DFT results

We ran r2SCAN meta-GGA on Rh6Zn5Al [No. 65] and found that its Rh 4d partial density of states at the Fermi level per eV per Rh atom is 0.57, its Zn 3d partial density of states at the Fermi level per eV per Zn atom is 0.020 and its Al 3p partial density of states at the Fermi level per eV per Al atom is 0.19.
We ran r2SCAN meta-GGA on Sr4GeP [P4/mmm] and found that its Sr 4d partial density of states at the Fermi level per eV per Sr atom is 0.42, its Ge 4s partial density of states at the Fermi level per eV per Ge atom is 0.031, its Ge 4p partial density of states at the Fermi level per eV per Ge atom is 0.077 and its P 3p partial density of states at the Fermi level per eV per P atom is 0.033.
We ran r2SCAN meta-GGA on La3Pt8In [No. 160] and found that its La 5d partial density of states at the Fermi level per eV per La atom is 0.56, its La 4f partial density of states at the Fermi level per eV per La atom is 0.091, its Pt 5d partial density of states at the Fermi level per eV per Pt atom is 0.31, its In 5s partial density of states at the Fermi level per eV per In atom is 0.053 and its In 5p partial density of states at the Fermi level per eV per In atom is 0.74.
We ran r2SCAN meta-GGA on Ba2Ag7Zn2 [No. 12] and found that its Ba 5d partial density of states at the Fermi level per eV per Ba atom is 0.95, its Ag 4d partial density of states at the Fermi level per eV per Ag atom is 0.047 and its Zn 3d partial density of states at the Fermi level per eV per Zn atom is 0.007.
We ran r2SCAN meta-GGA on YZr2B6 [P6/mmm] and found that its Y 4d partial density of states at the Fermi level per eV per Y atom is 0.33, its Zr 4d partial density of states at the Fermi level per eV per Zr atom is 0.37 and its B 2p partial density of states at the Fermi level per eV per B atom is 0.065.
When Ba2Zn2GeSi [No. 187] is calculated with r2SCAN meta-GGA, the Ba 5d partial density of states at the Fermi level per eV per Ba atom is 0.28, the Zn 3d partial density of states at the Fermi level per eV per Zn atom is 0.006, the Ge 4s partial density of states at the Fermi level per eV per Ge atom is 0.002, the Ge 4p partial density of states at the Fermi level per eV per Ge atom is 0.25 and the Si 3p partial density of states at the Fermi level per eV per Si atom is 0.14.
We ran r2SCAN meta-GGA on Ba4Ag2Zn [No. 139] and found that its Ba 5d partial density of states at the Fermi level per eV per Ba atom is 1.29, its Ag 4d partial density of states at the Fermi level per eV per Ag atom is 0.037 and its Zn 3d partial density of states at the Fermi level per eV per Zn atom is 0.007.
We ran r2SCAN meta-GGA on ordered MgIn0.5Ga2.5 [No. 55] and found that its In 5s partial density of states at the Fermi level per eV per In atom is 0.098, its In 5p partial density of states at the Fermi level per eV per In atom is 0.26, its Ga 4s partial density of states at the Fermi level per eV per Ga atom is 0.11 and its Ga 4p partial density of states at the Fermi level per eV per Ga atom is 0.28.
We ran r2SCAN meta-GGA on BaCaNi3Ge2 [Pmma] and found that its Ba 5d partial density of states at the Fermi level per eV per Ba atom is 0.34, its Ca 3d partial density of states at the Fermi level per eV per Ca atom is 0.21, its Ni 3d partial density of states at the Fermi level per eV per Ni atom is 0.65, its Ge 4s partial density of states at the Fermi level per eV per Ge atom is 0.019 and its Ge 4p partial density of states at the Fermi level per eV per Ge atom is 0.44.
When ScMnPt6 [No. 123] is calculated with r2SCAN meta-GGA, the Sc 3d partial density of states at the Fermi level per eV per Sc atom is 0.27, the Mn 3d partial density of states at the Fermi level per eV per Mn atom is 0.25 and the Pt 5d partial density of states at the Fermi level per eV per Pt atom is 0.85.
We ran r2SCAN meta-GGA on Pt2SbS4 [No. 88] and found that its Pt 5d partial density of states at the Fermi level per eV per Pt atom is 0.30, its Sb 5s partial density of states at the Fermi level per eV per Sb atom is 0.26, its Sb 5p partial density of states at the Fermi level per eV per Sb atom is 0.040 and its S 3p partial density of states at the Fermi level per eV per S atom is 0.32.
When SrNi5P2 [No. 71] is calculated with r2SCAN meta-GGA, the Sr 4d partial density of states at the Fermi level per eV per Sr atom is 0.28, the Ni 3d partial density of states at the Fermi level per eV per Ni atom is 0.74 and the P 3p partial density of states at the Fermi level per eV per P atom is 0.42.
We ran r2SCAN meta-GGA on ordered Ga0.75Al0.25 [No. 44] and found that its Ga 4s partial density of states at the Fermi level per eV per Ga atom is 0.11, its Ga 4p partial density of states at the Fermi level per eV per Ga atom is 0.26 and its Al 3p partial density of states at the Fermi level per eV per Al atom is 0.24.
We ran r2SCAN meta-GGA on Sc2ZrZn5 [No. 139] and found that its Sc 3d partial density of states at the Fermi level per eV per Sc atom is 1.23, its Zr 4d partial density of states at the Fermi level per eV per Zr atom is 0.72 and its Zn 3d partial density of states at the Fermi level per eV per Zn atom is 0.013.
We ran r2SCAN meta-GGA on Rh4IrPt4 [I4/mmm] and found that its Rh 4d partial density of states at the Fermi level per eV per Rh atom is 1.89, its Ir 5d partial density of states at the Fermi level per eV per Ir atom is 1.73 and its Pt 5d partial density of states at the Fermi level per eV per Pt atom is 1.11.
We ran r2SCAN meta-GGA on Sc4W2Zn3C3 [No. 15] and found that its Sc 3d partial density of states at the Fermi level per eV per Sc atom is 0.58, its W 5d partial density of states at the Fermi level per eV per W atom is 0.70, its Zn 3d partial density of states at the Fermi level per eV per Zn atom is 0.010 and its C 2p partial density of states at the Fermi level per eV per C atom is 0.18.
When Ir3Ga7 [No. 229] is calculated with r2SCAN meta-GGA, the Ir 5d partial density of states at the Fermi level per eV per Ir atom is 0.30, the Ga 4s partial density of states at the Fermi level per eV per Ga atom is 0.055 and the Ga 4p partial density of states at the Fermi level per eV per Ga atom is 0.26.
We ran r2SCAN meta-GGA on Zr6TiIn5 [No. 10] and found that its Zr 4d partial density of states at the Fermi level per eV per Zr atom is 0.99, its Ti 3d partial density of states at the Fermi level per eV per Ti atom is 0.85, its In 5s partial density of states at the Fermi level per eV per In atom is 0.015 and its In 5p partial density of states at the Fermi level per eV per In atom is 0.23.
When TiNbP [Pnma] is calculated with r2SCAN meta-GGA, the Ti 3d partial density of states at the Fermi level per eV per Ti atom is 0.44, the Nb 4d partial density of states at the Fermi level per eV per Nb atom is 0.47 and the P 3p partial density of states at the Fermi level per eV per P atom is 0.063.
When Sc2Au3Ga5 [Cmc21] is calculated with r2SCAN meta-GGA, the Sc 3d partial density of states at the Fermi level per eV per Sc atom is 0.52, the Au 5d partial density of states at the Fermi level per eV per Au atom is 0.053, the Ga 4s partial density of states at the Fermi level per eV per Ga atom is 0.034 and the Ga 4p partial density of states at the Fermi level per eV per Ga atom is 0.19.
When Bi2CuIrO6 [P-1] is calculated with r²SCAN+U, the Bi 6s partial density of states at the Fermi level per eV per Bi atom is 0.016, the Bi 6p partial density of states at the Fermi level per eV per Bi atom is 0.029, the Cu 3d partial density of states at the Fermi level per eV per Cu atom is 0.063, the Ir 5d partial density of states at the Fermi level per eV per Ir atom is 0.71 and the O 2p partial density of states at the Fermi level per eV per O atom is 0.096.
We ran r2SCAN meta-GGA on Mg4NiPd2 [No. 166] and found that its Ni 3d partial density of states at the Fermi level per eV per Ni atom is 0.60 and its Pd 4d partial density of states at the Fermi level per eV per Pd atom is 0.12.
We ran r2SCAN meta-GGA on Cr4GaGeC2 [No. 187] and found that its Cr 3d partial density of states at the Fermi level per eV per Cr atom is 0.83, its Ga 4s partial density of states at the Fermi level per eV per Ga atom is 0.008, its Ga 4p partial density of states at the Fermi level per eV per Ga atom is 0.13, its Ge 4s partial density of states at the Fermi level per eV per Ge atom is 0.043, its Ge 4p partial density of states at the Fermi level per eV per Ge atom is 0.43 and its C 2p partial density of states at the Fermi level per eV per C atom is 0.094.
When CaPt3Sn2 [No. 191] is calculated with r2SCAN meta-GGA, the Ca 3d partial density of states at the Fermi level per eV per Ca atom is 0.33, the Pt 5d partial density of states at the Fermi level per eV per Pt atom is 0.55, the Sn 5s partial density of states at the Fermi level per eV per Sn atom is 0.072 and the Sn 5p partial density of states at the Fermi level per eV per Sn atom is 0.48.
We ran r2SCAN meta-GGA on MgMn4Rh5 [No. 123] and found that its Mn 3d partial density of states at the Fermi level per eV per Mn atom is 0.53 and its Rh 4d partial density of states at the Fermi level per eV per Rh atom is 0.78.
When VRuAs [Pnma] is calculated with r2SCAN meta-GGA, the V 3d partial density of states at the Fermi level per eV per V atom is 0.27, the Ru 4d partial density of states at the Fermi level per eV per Ru atom is 0.11, the As 4s partial density of states at the Fermi level per eV per As atom is 0.003 and the As 4p partial density of states at the Fermi level per eV per As atom is 0.032.
We ran r2SCAN meta-GGA on ordered Ti3Ga0.25Al0.75 [No. 47] and found that its Ti 3d partial density of states at the Fermi level per eV per Ti atom is 1.10, its Ga 4s partial density of states at the Fermi level per eV per Ga atom is 0.021, its Ga 4p partial density of states at the Fermi level per eV per Ga atom is 0.28 and its Al 3p partial density of states at the Fermi level per eV per Al atom is 0.29.
We ran r2SCAN meta-GGA on MgRh2Sn [No. 123] and found that its Rh 4d partial density of states at the Fermi level per eV per Rh atom is 0.33, its Sn 5s partial density of states at the Fermi level per eV per Sn atom is 0.042 and its Sn 5p partial density of states at the Fermi level per eV per Sn atom is 0.20.
When Sc3Mg2Pd3 [No. 71] is calculated with r2SCAN meta-GGA, the Sc 3d partial density of states at the Fermi level per eV per Sc atom is 0.68 and the Pd 4d partial density of states at the Fermi level per eV per Pd atom is 0.16.
When Sc2MgCoC [No. 123] is calculated with r2SCAN meta-GGA, the Sc 3d partial density of states at the Fermi level per eV per Sc atom is 0.59, the Co 3d partial density of states at the Fermi level per eV per Co atom is 0.44 and the C 2p partial density of states at the Fermi level per eV per C atom is 0.099.
We ran r2SCAN meta-GGA on Hf2NiPdCu2Al2 [No. 115] and found that its Hf 5d partial density of states at the Fermi level per eV per Hf atom is 0.64, its Ni 3d partial density of states at the Fermi level per eV per Ni atom is 0.44, its Pd 4d partial density of states at the Fermi level per eV per Pd atom is 0.17, its Cu 3d partial density of states at the Fermi level per eV per Cu atom is 0.13 and its Al 3p partial density of states at the Fermi level per eV per Al atom is 0.26.
When Na5WO6 [No. 12] is calculated with r2SCAN meta-GGA, the W 5d partial density of states at the Fermi level per eV per W atom is 0.006 and the O 2p partial density of states at the Fermi level per eV per O atom is 0.75.